NiMo5Ir2 (space group P-4m2) / MS1 / computed band gap: 0.00 eV
K2YScO4 (space group R-3m), temperature: 300 / r2SCAN meta-GGA / lattice thermal conductivity along c at 300 K by the Boltzmann equation in r2SCAN: 3.19 W/(m K)